monoclinic KAgZn3S4 in Cm by HSE06 hybrid DFT → volume of the unit cell 396.2 Å³, number of formula units Z 2, volume per atom 22.01 Å³
FeSi-type PtAl by HSE06 hybrid DFT → volume of the unit cell 115.6 Å³, number of formula units Z 4, volume per atom 14.45 Å³